DFT results

La$_{3}$RhS$_{2}$ [#139]; HSE06; bulk modulus B: 74 GPa
Nb3Mo7 [C2/m]; r2SCAN; bulk modulus B: 243 GPa
BaZnGa$_{2}$Sn [#44]; r2SCAN; bulk modulus B: 51 GPa
Na$_{4}$Ga$_{3}$Ge$_{3}$O$_{12}$(BH$_{4}$) [#218]; r2SCAN; bulk modulus B: 53 GPa
Sc$_{2}$Co$_{3}$Ir$_{3}$B$_{4}$ [#191], superlattice period 1 + 1; PET-OMat-S (machine-learned potential); bulk modulus B: 231 GPa
YSc$_{3}$Sb$_{3}$Te [#38]; PET-OMat-S (machine-learned potential); bulk modulus B: 63 GPa
AuCuSi [#216]; PBEsol; bulk modulus B: 139 GPa
Ti$_{3}$Rh$_{4}$Al$_{8}$ [#225]; r2SCAN; bulk modulus B: 160 GPa
MnZr$_{2}$Cl$_{6}$ [#164]; r²SCAN+U+rVV10; bulk modulus B: 34 GPa
Fe6CoGe [R-3m]; r2SCAN; bulk modulus B: 169 GPa
WMo$_{3}$ [#10]; r2SCAN; bulk modulus B: 285 GPa
Mg$_{2}$PdSn$_{2}$ [#141]; PBEsol; bulk modulus B: 70 GPa
SmCu4Ag [F-43m]; r2SCAN; bulk modulus B: 116 GPa
Mo$_{2}$Ir$_{3}$Au$_{3}$ [#59]; MACE-MPA-0 (machine-learned potential); bulk modulus B: 211 GPa
AcLu3O4Se2 [Cm]; PBEsol; bulk modulus B: 111 GPa
AlAsSe$_{4}$ [#15]; r²SCAN+rVV10; bulk modulus B: 14 GPa